Simulation summary

| Crystal | Space group | Method | Remark | Result |
|---|---|---|---|---|
| Mg2ZnO3 | Immm | MACE-MPA-0 (machine-learned potential) | - | unit-cell volume 130.5 Å³; number of formula units Z 2 |
| Sc7Ti2TaN10 | P63/mmc | r2SCAN meta-GGA | - | unit-cell volume (Z = 2) 430.8 Å³; volume per atom 10.77 Å³ |
| ordered Sr0.5Ca0.5AgAs | P-3m1 | rev-vdW-DF2 | - | unit-cell volume 140.0 Å³; number of atoms in the cell 6 |
| Tl2MgBr2Cl2 | I4/mmm | DFT (PBEsol) | - | unit-cell volume 396.0 Å³; number of atoms in the cell 14; volume per atom 28.29 Å³ |
| MgCdTe2 | P-4m2 | PET-MAD-S 1.6 (machine-learned potential) | - | unit-cell volume 137.6 Å³; number of formula units Z 1; volume per atom 34.39 Å³ |
| K2MnSe2 | Ibam | r2SCAN meta-GGA | - | unit-cell volume 601.0 Å³; number of atoms in the cell 20 |
| Ca2Sb | I4/mmm | r²SCAN+rVV10 | - | unit-cell volume (12 atoms) 374.3 Å³; volume per atom 31.19 Å³ |
| Bi5SbSe6 | P3m1 | PBE+D3(BJ) | - | unit-cell volume 345.8 Å³; number of formula units Z 1 |
| ScSi2 | P6/mmm | DFT (PBEsol) | - | unit-cell volume (Z = 1) 49.35 Å³ |
| Ba2CoGa | R3m | BEEF-vdW | - | unit-cell volume (hexagonal axes, Z = 3) 431.1 Å³ |
| Cu5Sn | Cmmm | PET-OMat-S (machine-learned potential) | - | unit-cell volume (12 atoms) 163.0 Å³; volume per atom 13.58 Å³ |
| ZnCr2O7 | P21 | r2SCAN meta-GGA | - | unit-cell volume (20 atoms) 320.4 Å³ |
| chalcopyrite MgSiP2 | I-42d | r2SCAN meta-GGA | - | unit-cell volume (Z = 4) 332.8 Å³ |
| RbNiBr3 | P63/mmc | DFT (PBE) | - | unit-cell volume (10 atoms) 303.5 Å³ |
| KErTe2 | R-3m | MACE-MPA-0 (machine-learned potential) | - | unit-cell volume (hexagonal axes, 12 atoms) 426.3 Å³ |
| alpha-GaPO4 | P3121 | DFT (PBE) | - | unit-cell volume (18 atoms) 244.8 Å³ |
| BaPtH2 | R-3m | DFT (PBEsol) | doubtful: it relaxed to a cell whose proportions differ from the given one's by over 8% | unit-cell volume (hexagonal axes, Z = 3) 216.8 Å³; volume per atom 18.07 Å³ |
| Mg2IrCuO6 | R3 | DFT (PBEsol) | - | unit-cell volume (hexagonal axes) 304.8 Å³; number of formula units Z 3 |
| MgPdSn | Pnma | r2SCAN meta-GGA | - | unit-cell volume (Z = 4) 235.1 Å³ |
| FeRu5Sn6 | C2/m | HSE06 hybrid DFT | - | unit-cell volume (Z = 2) 464.4 Å³ |
| Co3Ir | P-6m2 | DFT (PBEsol) | - | unit-cell volume 46.67 Å³; number of atoms in the cell 4 |
| HfTiNbPb | P4mm | DFT (PBEsol) | - | unit-cell volume 78.27 Å³; number of formula units Z 1 |
| Ti2MoRu | Fm-3m | vdW-DF-C09 | - | unit-cell volume 235.8 Å³; number of formula units Z 4 |
| NaTl3Se4 | P4/mcc | r²SCAN+rVV10 | - | unit-cell volume (Z = 2) 430.6 Å³ |
| tetragonal Sr2CoOsO6 | - | DFT (PBEsol) | - | unit-cell volume 236.6 Å³; number of atoms in the cell 20 |
| ZnAlON | Pmn21 | r2SCAN meta-GGA | - | unit-cell volume 87.92 Å³; number of atoms in the cell 8; volume per atom 10.99 Å³ |
| Al5GaSn | P4/mmm | HSE06 hybrid DFT | - | unit-cell volume (Z = 1) 135.2 Å³; volume per atom 19.32 Å³ |
| KSnAs | P63mc | WC | - | unit-cell volume 185.2 Å³; number of formula units Z 2 |
| Hf3Nb2Ge3 | P63/mcm | r2SCAN meta-GGA | - | unit-cell volume (Z = 2) 289.8 Å³; volume per atom 18.11 Å³ |
| SrRh2As2 | P3221 | r2SCAN meta-GGA | - | unit-cell volume 307.8 Å³; number of atoms in the cell 15 |
| α-MnMoO4 | - | r2SCAN meta-GGA | - | unit-cell volume 678.7 Å³; number of atoms in the cell 48 |
| Ca4AsSe2Cl | I4/mmm | HSE06 hybrid DFT | - | unit-cell volume 420.0 Å³; number of formula units Z 2 |